Within HSE06 hybrid DFT, Na$_{2}$Sn$_{2}$Ge$_{2}$O$_{7}$ (P$\bar{3}$, #147) is found to have a theoretical energy band gap of 2.74 eV.